Calculated properties

crystal	symmetry	method	total spin magnetic moment with spin-orbit coupling [μB per formula unit]
Fr3YF7	Cm	r²SCAN	0.99
orthorhombic LaY2Ir	#62	r²SCAN	0.36